Simulation summary

Compound	Space group	Method	Energy above hull [meV/atom]	Cohesive energy [eV/atom]	States at Fermi level [per eV per atom]	Unenhanced Sommerfeld coefficient [mJ/(mol K²)]	Density [g/cm³]
Ti₆C₃ON₂	C2/m, No. 12	r2SCAN	4	6.94	0.32	9.0	5.16
Ca₂Cu₃	Immm, No. 71	r2SCAN	6	3.27	0.46	5.40	4.54